First-principles data

Formula, Space group, Case, Method, Remark, Magnetic moment per atom [μB per atom]
titanium rhodium carbide (Ti3RhC2), "P63/mmc, No. 194", -, r2SCAN, -, 0.00
lithium mercury oxide (Li2HgO2), "I4/mmm, No. 139", -, HSE06, -, 0.00
KLu(SO4)2, "R-3, No. 148", -, r2SCAN, -, 0.00
Li-Ba-Bi compound LiBaBi, "Pnma, No. 62", -, r2SCAN, -, 0.00
Ba2Mn4As2Te3, I4/mmm, -, r²SCAN+rVV10, -, 0.00
Ni-Cu compound NiCu, "P4/mmm, No. 123", in the unit cell of AuCu, PBE, -, 0.20
LiDyF4, I41/a, -, r2SCAN, 4f moments left out, 0.00
sodium niobium oxide (NaNb2O4), "Pnnm, No. 58", -, r²SCAN+rVV10, -, 0.00
Tb-Pd-In compound TbPd3In2, "P-3m1, No. 164", -, PBE, 4f moments left out, 0.00
ZrAgSn, P63mc, -, PBEsol, -, 0.00
titanium pyroarsenate, "C2, No. 5", -, r²SCAN+D4, -, 0.00
marcasite chromium diantimonide(010) slab, -, slab thickness = 6.9 Å, r2SCAN, not the ground state, 1.15
potassium magnesium tin oxide (K2MgSnO4), "I-4, No. 82", -, r2SCAN, -, 0.00
bismuth phosphate, "C2, No. 5", -, r2SCAN, -, 0.00
Nb-Al compound Nb4Al, "I4/mmm, No. 139", -, r2SCAN, -, 0.00
thallium gallium fluoride (Tl3GaF6), "P21/c, No. 14", -, PBE, -, 0.00
yttrium iridium antimonide (YIrSb), "Pnma, No. 62", -, r2SCAN, -, 0.00
thallium indium iodide (TlInI2), "Pmma, No. 51", -, r²SCAN+rVV10, -, 0.00
Sr4ZrRu3O12, P21/c, -, r2SCAN, -, 0.30
CuSeS, "P213, No. 198", -, r²SCAN+rVV10, -, 0.00
WMo2, -, "(001) film, about 13 Å thick ({110} on the underlying cubic axes), with Co for the outermost Mo", PW91, -, 0.35
sodium iridium sulfide (NaIrS), "P213, No. 198", -, r2SCAN, -, 0.00
Sr4Ti3O10, I4/mmm, -, r²SCAN+rVV10, -, 0.00
Rh3TeBr7, "P3m1, No. 156", -, r²SCAN+rVV10, -, 0.00
ZrMoRu2As2, Pmn21, -, PBEsol, the magnetic order is undecided, 0.07
potassium sodium iron chloride (K3NaFeCl6), "C2/m, No. 12", -, r²SCAN+U+rVV10, -, 0.00
Np-Pd-Pb compound NpPdPb, "P63/mmc, No. 194", -, PBE, -, 1.44
CaPdAs, P-6m2, -, r2SCAN, -, 0.00
CsCaBi, Pnma, -, r²SCAN+rVV10, -, 0.00
beryllium manganese oxide (BeMn2O4), "Pnma, No. 62", -, r²SCAN+U, -, 0.00
YAc3, Pm-3m, -, PBE, -, 0.00
romarchite (tin monoxide), -, -, HSE06+D3, -, 0.00